Computed values

Calculations on rhombohedral Zr4S7Se (space group R3m) with BLYP yield a unit cell volume (hexagonal axes) of 923.0 Å³ and a number of atoms in the cell of 36. Calculations on hexagonal Gd2Co2I (space group P-6m2) with DFT (r2SCAN) yield a unit cell volume (5 atoms) of 119.4 Å³. Calculations on trigonal ScAlCO (space group P-3m1) with r2SCAN+rVV10 yield a unit cell volume (Z = 2) of 94.16 Å³. With PET-OMat-S (machine-learned potential), we obtain for trigonal Cd3MgCo2O6 (space group P31m) (remark: not the ground state) a unit cell volume of 174.7 Å³ and a number of formula units Z of 1. Calculations on HfW7Os2 (space group P4/mmm) with DFT (r2SCAN) yield a unit cell volume of 159.8 Å³ and a number of formula units Z of 1. With DFT (r2SCAN), we obtain for tetragonal Mn3Fe3Ga2 (space group P-4m2) a unit cell volume (8 atoms) of 104.5 Å³ and a volume per atom of 13.06 Å³. With PET-OMat-S (machine-learned potential), we obtain for tetragonal Na2NdBiSb (space group P4/nmm) a unit cell volume of 305.3 Å³, a number of formula units Z of 2 and a volume per atom of 30.53 Å³. With PBE+D3(BJ), we obtain for hexagonal W3NbS8 (space group P-6m2) a unit cell volume (Z = 1) of 211.9 Å³. Calculations on Zn4HgSeTe4 (space group Cm) with PET-OMat-S (machine-learned potential) yield a unit cell volume of 594.6 Å³ and a number of formula units Z of 2. Calculations on tetragonal BiHgOSeF (space group P4/nmm) with optB86b-vdW yield a unit cell volume of 205.7 Å³ and a number of formula units Z of 2. Calculations on monoclinic Zn2SO4 (space group P2/c) with SevenNet-l3i5 (machine-learned potential) yield a unit cell volume (Z = 2) of 213.4 Å³ and a volume per atom of 15.24 Å³. Calculations on ilmenite CdTiO3 (space group R-3) with r2SCANh yield a unit cell volume (hexagonal axes, Z = 6) of 351.6 Å³ and a volume per atom of 11.72 Å³. Calculations on LiAgAlBS4 (space group I-4) with DFT (r2SCAN) yield a unit cell volume of 291.2 Å³, a number of atoms in the cell of 16 and a volume per atom of 18.20 Å³. Calculations on monoclinic PtHgO2 (space group P2_1/c) with DFT-PBEsol yield a unit cell volume of 119.0 Å³ and a number of formula units Z of 2. Calculations on trigonal TeS2 (space group P-3m1) with r2SCAN+D3(BJ) yield a unit cell volume (3 atoms) of 73.11 Å³. Calculations on Tl2Ga2SeTe3 (space group Fmm2) with DFT-PBE yield a unit cell volume of 1002 Å³ and a number of atoms in the cell of 32. With DFT-PBE, we obtain for M'-YTaO4 (space group P2/c) a unit cell volume (Z = 2) of 150.9 Å³ and a volume per atom of 12.58 Å³. Calculations on orthorhombic HfZr2NbO8 (space group Pmm2) with SevenNet-l3i5 (machine-learned potential) yield a unit cell volume (12 atoms) of 138.5 Å³. Calculations on rhombohedral Ta3TiV6Cu2 (space group R3m) with PET-OMAD-S (machine-learned potential) yield a unit cell volume (hexagonal axes, 36 atoms) of 508.3 Å³. With MACE-MPA-0 (machine-learned potential), we obtain for tetragonal Fe (space group I4/mmm) (remark: doubtful) a unit cell volume of 20.59 Å³ and a number of atoms in the cell of 2. Calculations on orthorhombic CoAuIn (space group Imma) with PET-OMat-S (machine-learned potential) yield a unit cell volume of 226.0 Å³, a number of formula units Z of 4 and a volume per atom of 18.83 Å³. With DFT (r2SCAN), we obtain for Mg2Zn4Se4STe (space group Cm) a unit cell volume of 582.1 Å³, a number of atoms in the cell of 24 and a volume per atom of 24.26 Å³. Calculations on cubic Sn3N4 (space group I-43d) with MACE-MPA-0 (machine-learned potential) yield a unit cell volume (28 atoms) of 433.7 Å³. Calculations on cubic V3SnN (space group Pm-3m) with DFT (r2SCAN) yield a unit cell volume of 64.60 Å³, a number of atoms in the cell of 5 and a volume per atom of 12.92 Å³. With DFT (r2SCAN), we obtain for trigonal Pb2SnS2Se (space group P3m1) a unit cell volume (6 atoms) of 161.2 Å³. Calculations on MgNiTh2N4 (space group Pmm2) with DFT (r2SCAN) yield a unit cell volume of 120.3 Å³ and a number of formula units Z of 1. With DFT (r2SCAN), we obtain for rhombohedral KTa3O5F6 (space group R32) a unit cell volume (hexagonal axes, Z = 3) of 778.9 Å³. With DFT (LDA), we obtain for K2Sn2Se5 (space group C2/c) a unit cell volume of 1015 Å³ and a number of formula units Z of 4. Calculations on layered LiRhO2 (space group R-3m) with SevenNet-l3i5 (machine-learned potential) yield a unit cell volume (hexagonal axes) of 118.3 Å³ and a number of formula units Z of 3. With PET-OMat-S+D3(BJ) (machine-learned potential), we obtain for Li3SbSeS3 (space group Cm) a unit cell volume (Z = 2) of 344.7 Å³ and a volume per atom of 21.54 Å³. Calculations on orthorhombic In2AlAs3 (space group C222_1) with DFT-PBEsol yield a unit cell volume of 628.9 Å³ and a number of atoms in the cell of 24. Calculations on Cs4H4TeSSe2 (space group Cm) with PET-OMat-S+D3(BJ) (machine-learned potential) yield a unit cell volume of 800.1 Å³ and a number of formula units Z of 2.